rhombohedral Ti2Se3 (#166), +2% [11-20] uniaxial strain | rVV10 | volume: 21.4 Å³ per atom
Rb4HCl3 (Cmmm) | PBEsol | calculated band gap: 3.60 eV